First-principles data

formula, space group, theory, volume of the conventional unit cell (5 atoms) [Å³]
intermetallic ZnIr₂Sn₂, "P3̄m1, no. 164", vdW-DF2, 104.2